r2SCAN predicts that ZnTiF6 (space group Fm-3m) has a unit cell volume (32 atoms) of 467.7 Å³.
HSE06 predicts that cubic AuHfMgZn (space group F-43m) has a unit cell volume of 288.1 Å³ and a number of formula units Z of 4.
PBEsol gives trigonal CdHg2MgS4 (space group P3m1) a unit cell volume (16 atoms) of 393.6 Å³ and a volume per atom of 24.60 Å³.
r2SCAN predicts that Hf2Co2Al (space group Cmmm) has a unit cell volume (Z = 2) of 161.8 Å³ and a volume per atom of 16.18 Å³.
MACE-MPA-0 (machine-learned potential) predicts that Ti4GaSnN2 (space group P-6m2) has a unit cell volume of 109.8 Å³ and a number of atoms in the cell of 8.
PBEsol gives monoclinic Ta4W3 (space group Cm) a unit cell volume of 233.7 Å³ and a number of formula units Z of 2.
bond-order (force field) predicts that ZnCdTe2 (space group I-42d) has a unit cell volume of 488.4 Å³ and a number of formula units Z of 4.
MACE-MPA-0 (machine-learned potential) gives tetragonal strontium titanate (SrTiO3) (space group P4mm) a unit cell volume (Z = 1) of 61.73 Å³ and a volume per atom of 12.35 Å³.
PET-OMat-S (machine-learned potential) predicts that monoclinic B3Pt4 (space group C2/c) has a unit cell volume (Z = 4) of 343.6 Å³.
r²SCAN+D3(BJ) gives trigonal At2CLu2 (space group P-3m1) a unit cell volume of 133.1 Å³, a number of atoms in the cell of 5 and a volume per atom of 26.63 Å³.
r²SCAN+rVV10 gives monoclinic CdCl3H (space group P21/m) a unit cell volume of 218.7 Å³ and a number of formula units Z of 2.
PET-OMAD-S (machine-learned potential) predicts that trigonal AlAs2Ga2N (space group P3m1) has a unit cell volume (6 atoms) of 112.6 Å³ and a volume per atom of 18.77 Å³.